Simulation summary

Within r2SCAN+D3(BJ)-ATM, C10H10Cl2ZnN6O2 (P-1) is found to have a volume of the unit cell (Z = 1) of 315.4 Å³ and a volume per atom of 10.18 Å³.
Within DFT-r2SCAN, ZrCoSn (Pnma) is found to have a unit cell volume of 222.2 Å³ and a number of formula units Z of 4.
La3YAu4Pb4 (C2/m) was studied in DFT-r2SCAN, where its unit cell volume (24 atoms) equals 647.4 Å³.
TiZrSi2Se2 (#99) was studied in DFT-PBEsol, where its cell volume (6 atoms) equals 101.3 Å³.
Ta3HfCs2O9F3 (#215) was studied in DFT-r2SCAN, where its cell volume equals 1191 Å³ and its number of formula units Z equals 4.
β1-trinickel silicide was studied in PBE0, where its cell volume (4 atoms) equals 41.40 Å³.
Within DFT-PBEsol, Ba2N2F (#15) is found to have a unit-cell volume (20 atoms) of 382.6 Å³.
Within DFT-r2SCAN, Mg2LiGe (#225) is found to have a unit cell volume of 297.8 Å³ and a number of formula units Z of 4.
Within DFT-r2SCAN, full-Heusler MnCo2Ge is found to have a unit-cell volume (Z = 4) of 183.8 Å³ and a volume per atom of 11.49 Å³.
Al4Te2SeS (#160) was studied in vdW-DF-C09, where its conventional cell volume (hexagonal axes) equals 646.5 Å³ and its number of atoms in the cell equals 24.
Within vdW-DF3-opt2, VNb3C2N2 (P3m1) is found to have a volume of the conventional unit cell (8 atoms) of 84.71 Å³.
Ga2LiSbSe2 (#119) was studied in DFT-HSE06, where its cell volume V equals 303.8 Å³, its number of formula units Z equals 2 and its volume per atom equals 25.32 Å³.